Computed values

At the r²SCAN+rVV10 level, C12H14O7 (space group P21) shows a volume of the unit cell of 564.3 Å³, a number of atoms in the cell of 66 and a volume per atom of 8.550 Å³.

At the r²SCAN+D3(BJ) level, antimonselite (antimony(III) selenide) shows a conventional cell volume (Z = 4) of 551.7 Å³.

At the MACE-MPA-0 (machine-learned potential) level, Pt3Fe3Sb2As (space group P-6) (remark: doubtful: it relaxed to a cell whose proportions differ from the given one's by over 8%) shows a unit cell volume (9 atoms) of 150.4 Å³.

According to HSE12s, GeSn5C2 (space group R3m) has a conventional cell volume (hexagonal axes) of 527.7 Å³, a number of formula units Z of 3 and a volume per atom of 21.99 Å³.

At the rev-vdW-DF2 level, Zn2In4SeS7 (space group Pm) shows a unit cell volume (14 atoms) of 329.8 Å³.

According to r2SCAN meta-GGA, Ni14La3Ca (space group R3m) has a volume of the unit cell (hexagonal axes) of 781.9 Å³ and a number of atoms in the cell of 54.

According to MACE-MPA-0 (machine-learned potential), Al2ScLaO6 (space group Imm2) has a volume of the unit cell of 210.9 Å³, a number of formula units Z of 2 and a volume per atom of 10.54 Å³.

At the DFT (PBEsol) level, GaInCu2SeS3 (space group Cm) shows a volume of the conventional unit cell of 323.4 Å³ and a number of formula units Z of 2.

According to HISS+SOC, Re3Si4 (space group I4/mmm) has a cell volume (Z = 2) of 178.2 Å³.

According to PET-OMat-S (machine-learned potential), trirutile-type nickel antimonate has a conventional cell volume of 208.5 Å³ and a number of atoms in the cell of 18.

At the r2SCAN meta-GGA level, ZnMn2C (space group P63/mmc) shows a unit-cell volume (Z = 2) of 90.40 Å³.

According to r2SCAN meta-GGA, LiPdH (space group I4122) has a cell volume of 255.6 Å³, a number of atoms in the cell of 24 and a volume per atom of 10.65 Å³.

At the PET-OMat-S (machine-learned potential) level, BiSnCsBr6 (space group P312) shows a volume of the unit cell (9 atoms) of 413.5 Å³.

At the r²SCANh level, AgPH2S (space group P-4) shows a unit cell volume of 385.4 Å³ and a number of formula units Z of 4.

According to HSE06+D3, W2TeSe3 (space group P-6m2) has a unit cell volume (12 atoms) of 268.3 Å³.

At the DFT (PBEsol) level, FeMnHfP2 (space group F222) shows a unit cell volume (20 atoms) of 250.8 Å³.

According to DFT (PBEsol), Ni4NbZr2Si4 (space group Imm2) has a unit-cell volume of 299.7 Å³ and a number of formula units Z of 2.

At the DFT (PBE) level, PtRb2P2 (space group Cmcm) shows a cell volume V of 599.4 Å³ and a number of formula units Z of 4.

At the r²SCAN+rVV10 level, KAlO2 (potassium aluminate) (space group I-42d) shows a unit cell volume (16 atoms) of 226.7 Å³.

At the PBE+D3 level, AlGa5P6 (space group Cm) shows a unit cell volume of 500.6 Å³ and a number of atoms in the cell of 24.

According to r²SCAN+rVV10, monoclinic Cr5Te8 has a volume of the unit cell of 656.8 Å³ and a number of atoms in the cell of 26.

At the r2SCAN meta-GGA level, GaCo2La (space group R-3m) shows a unit cell volume (hexagonal axes, 12 atoms) of 234.1 Å³.

According to PET-OMAD-S (machine-learned potential), Sc5YN6 (space group P2/m) has a volume of the unit cell (Z = 1) of 140.1 Å³.

At the HSE06 hybrid DFT level, KH2ClF6 (space group P-1) shows a unit cell volume (Z = 1) of 154.5 Å³.

According to HSE06 hybrid DFT, Mg2Ir2P (space group P4/mbm) has a unit-cell volume (10 atoms) of 159.3 Å³.

According to AM05, WAl (space group P4/mmm) has a unit cell volume (Z = 1) of 30.33 Å³.

At the r2SCAN meta-GGA level, GaRuO4 (space group Cmmm) shows a unit cell volume (12 atoms) of 125.0 Å³.

According to r2SCAN meta-GGA, W3NaCN3 (space group P-3m1) has a unit-cell volume of 168.3 Å³ and a number of atoms in the cell of 16.

At the r2SCAN meta-GGA level, PdPtRhTa (space group I-4m2) shows a cell volume V (8 atoms) of 120.8 Å³ and a volume per atom of 15.10 Å³.

According to DFT (PBEsol), GaBAsSb (space group P3m1) has a cell volume of 77.97 Å³, a number of atoms in the cell of 4 and a volume per atom of 19.49 Å³.

At the r2SCAN meta-GGA level, Li2NaCl3 (space group Pnnm) shows a cell volume V of 534.5 Å³ and a number of atoms in the cell of 24.

At the r2SCAN meta-GGA level, AlPt8 (space group I4/mmm) shows a cell volume V (Z = 2) of 271.2 Å³.